At the r2SCAN+rVV10 level, monoclinic C$_{14}$H$_{16}$N$_{2}$NiO$_{6}$ (P2$_{1}$/c) shows a field gradient Vzz (N) of -6.78 ×10²¹ V/m², a field gradient's asymmetry (N) of 0.08, a quadrupole coupling size (N) of 3.35 MHz, a highest NQR line (N) of 2.58 MHz, a field gradient Vzz (Ni) of -6.13 ×10²¹ V/m² and a field gradient's asymmetry (Ni) of 0.90.

At the r2SCAN level, triclinic Mg$_{5}$ZrTa$_{2}$N$_{8}$ (P$\bar{1}$) shows an energy of formation of -1.38 eV per atom.